Q: What does r²SCAN give for MnNi₄Pt₄ in I4/mmm, tetragonal?
A: The mean atoms-in-molecules (AIM) charge on Mn is 0.92 e, the mean atoms-in-molecules (AIM) charge on Ni is 0.27 e and the mean atoms-in-molecules (AIM) charge on Pt is -0.50 e.

Q: What does MACE-MPA-0 (machine-learned potential) give for Ti₂CuNi₃Al₂ in P-4m2, tetragonal?
A: The frequency of the lowest Γ-point optical mode (negative values denote imaginary frequencies) is 61.97 1/cm.